DFT results

Within r2SCAN+rVV10, KHC₂O₄ [P2₁/c, No. 14] is found to have a ΔE_hull of 82 meV per atom, an E_coh per atom of 5.18 eV/atom and a ρ_calc of 2.21 g/cc.
Within DFT (r2SCAN), AlSeO₄F [C2/c, No. 15] is found to have an isochoric specific heat capacity (298 K) of 0.637 J/g·K.
Within r2SCAN with HSE06 band edges, Cl_O in Ag₆SiO₈Se [I4₁/amd, No. 141] (16h position, fractional coordinates 0, 0.06, 0.82) (remark: further charges may be stable) is found to have a (+1/0) charge transition level above the VBM of 0.65 eV and a (+1/0) charge transition level below the CBM of 0.16 eV.
Within r2SCAN+rVV10, the (011̄) facet of O₂PdF₅ [P1, No. 1] (top layer F, then F, F and O₂Pd and, on the other side, top layer F, then F and O₂Pd) is found to have a mean specific surface energy of 0.23 J/m^2 and an azimuthally averaged mean surface stress (tensile > 0) of 0.2 N/m.
InPO₄ [I4₁/amd, No. 141] (600 K) was studied in DFT (r2SCAN), where its phonon frequency below which 50% of the heat is carried for a grain size of 100 nm equals 100 1/cm and its phonon frequency below which 90% of the heat is carried for a grain size of 100 nm equals 356 1/cm.
Within r2SCAN+rVV10, orthorhombic HfSi(001) on hexagonal TaSi₂(101̄1) is found to have an interfacial work of separation of 2.71 J/m^2, a shortest distance across the interface of 2.38 angstrom and a contact potential difference Φ(film) − Φ(substrate) of -0.81 eV.
AmMoO4Br [P-1] was studied in DFT (r2SCAN), where its ΔEf equals -2.43 eV/atom.
The (001) facet of AlFe [Imma, No. 74] (thickness t = 16.3 Å) was studied in r2SCAN+rVV10, where its magnetic moment equals 1.17 Bohr magnetons per atom.
Within DFT (r2SCAN), AlSc₅ [Cmmm, No. 65] is found to have a ΔEf of -0.14 eV/atom.
A random alloy of Mg0.143Zn0.857V2O6 [C2/m] was studied in DFT (r2SCAN), where its mean first-shell distance R for Mg–O pairs equals 2.12 angstrom and its mean first-shell distance R for Zn–O pairs equals 2.13 angstrom.
Ca4Ag2Ga [R-3m] was studied in DFT (r2SCAN), where its Ca 3d contribution to N(EF) in states per eV per Ca atom equals 0.48, its Ag 4d contribution to N(EF) in states per eV per Ag atom equals 0.036, its Ga 4s contribution to N(EF) in states per eV per Ga atom equals 0.028 and its Ga 4p contribution to N(EF) in states per eV per Ga atom equals 0.94.
PdZr₂Sc [I4/mmm, No. 139] was studied in DFT (r2SCAN), where its resistivity × MFP, worst axis equals 21.2 ×10⁻¹⁶ Ω m².
Within TASK, W₅As₄ [I4/m, No. 87] is found to have an electronic density of states near the Fermi level (within about 0.2 eV) of 0.338 states/eV per atom.
BiRh₂Hf₂As [Pm, No. 6] was studied in DFT (r2SCAN), where its Hf 5d electron count per atom (filled states) equals 2.9, its band center ε_5d − E_VBM of occupied Hf states equals -2.58 eV, its Rh 4d electron count per atom (filled states) equals 8.4, its band center ε_4d − E_VBM of occupied Rh states equals -3.02 eV, its Bi 6s electron count per atom (filled states) equals 1.6 and its band center ε_6s − E_VBM of occupied Bi states equals -11.82 eV.
amorphous Co₈₉B₁₁ was studied in DFT (r2SCAN) (remark: a learned potential made the glass; some cells are partly ordered), where its density d equals 8.65 g/cc.
orthorhombic perovskite ZrPbO₃ [Pbam, No. 55] was studied in r2SCANh, where its electronic dielectric constant equals 5.32, its lowest Γ-point optical vibrational wavenumber equals 29 1/cm and its highest optical phonon frequency for q → 0 including the nonanalytic term equals 790 1/cm. When it is measured, the electronic permittivity is 4.8.
Mg₂Sb₂O₇ [C2/m, No. 12] was studied in hybrid DFT (HSE06), where its calculated lowest direct band-gap energy E_dir equals 4.465 eV, its directional harmonic mean hole mass ⟨1/mh*⟩⁻¹ equals 4.352 m_0, its Voigt–Reuss–Hill shear modulus equals 37.20 GPa, its isotropic Young's modulus in the Voigt–Reuss–Hill (VRH) scheme equals 98.28 GPa, its Poisson's ratio (Hill) equals 0.321 and its longitudinal sound velocity vl (polycrystalline) equals 5.630 km/s.
Ga₂Mo₃VC₂ [P3m1, No. 156] was studied in SG4 (remark: doubtful: it includes the strain energy of another functional's geometry), where its ΔEf equals -0.31 eV/atom.
Within r2SCAN + SOC, CdGa2SnAs4 [I-42m] (remark: The undoped crystal's own electrons and holes change the coefficient by 10 μV/K or more up to 10¹⁹ per cm³ at 600 K and up to 10¹⁹ at 900 K, and the second set's often at heavier doping and lower temperature too. Those values, of which some even have their sign reversed, hang on the gap, and on giving electrons and holes the same relaxation time. r2SCAN usually makes a gap too narrow. HSE06 gives these bands a gap of 0.57 eV) is found to have a number density of carriers of each sign without doping at 300 K of 1.6e+16 per cm³, a number density of carriers of each sign without doping at 600 K of 4.2e+17 per cm³ and a number density of carriers of each sign without doping at 900 K of 1.8e+18 per cm³.
Within DFT (r2SCAN), InAu₈Ag₄ [Pmm2, No. 25] is found to have a calculated Eg (with SOC) of 0.00 eV.
Within DFT (r2SCAN), GaIr₂Y₃ [P4/mmm, No. 123] is found to have an average QTAIM atomic volume of Y of 14.7 Å^3, an average QTAIM atomic volume of Ir of 27.6 Å^3 and an average QTAIM atomic volume of Ga of 26.1 Å^3.
Within DFT (r2SCAN), IrRu₃Ti₄ [Pmmm, No. 47] is found to have a resistivity × MFP, worst axis of 22.6 ×10⁻¹⁶ Ω m².
Within r2SCAN+DMFT at 600 K with a fixed double counting, paramagnetic, with an assumed rate for phonons, MnFe2 [Cmcm] is found to have a DMFT-calculated specific electrical resistance at 600 K of 90 μΩ cm and a S(600 K) from paramagnetic DMFT of -2 μV K⁻¹.
Within r2SCAN+rVV10, GaSr₂BaO [P4/mmm, No. 123] is found to have a mean atomic volume of 28.2 A^3/atom.
A nearest-neighbor Y_Ca–Na_Ca pair in CaF₂ [Fm3̄m, No. 225] was studied in hybrid DFT (HSE06) (remark: the host may rearrange around Na_Ca–Y_Ca(-2); shallow levels aren't counted), where its q_min (most negative stable charge) equals -2 e.
Free carriers (electrons) in BiP₃O₉ [C222₁, No. 20] was studied in HSE06 + SOC, where its Seebeck coefficient at 900 K and a carrier concentration of 1e+18 cm⁻³ equals -777 μV K⁻¹, its Seebeck coefficient at 900 K and a carrier concentration of 1e+19 cm⁻³ equals -578 μV K⁻¹, its Seebeck coefficient at 900 K and a carrier concentration of 1e+20 cm⁻³ equals -380 μV K⁻¹ and its Seebeck coefficient at 900 K and a carrier concentration of 1e+21 cm⁻³ equals -182 μV K⁻¹.
Within DFT (r2SCAN), NiCr₃ [Cmmm, No. 65] is found to have a magnetic moment of 0.00 Bohr magnetons per atom.
Within DFT (r2SCAN), Mo₂WTi₃B₄ [Amm2, No. 38] is found to have an elastic constant C44 of 218 GPa, an elastic constant C55 of 208 GPa and an elastic constant C66 of 214 GPa.
Within r2SCAN+U+rVV10, CdI2-type TiCl₂ is found to have an average on-site harmonic force constant for titanium of 130 N/m and an average on-site harmonic force constant for chlorine of 85 N/m.
Within DFT (r2SCAN), ErTiSb [I4/mmm] (remark: 4f moments left out) is found to have a magnetic moment of 0.00 Bohr magnetons per atom.
Ni₉La₂Sb [Cmmm, No. 65] was studied in DFT (r2SCAN), where its average La Bader charge equals 1.44 e, its average Ni Bader charge equals -0.30 e and its average Sb Bader charge equals -0.18 e.
Within HSE06 + SOC, Cd₄MgSe₅ [R3m, No. 160] is found to have an undoped electrical conductivity over relaxation time at 900 K of 0.00015 ×10¹⁸ per Ω m s.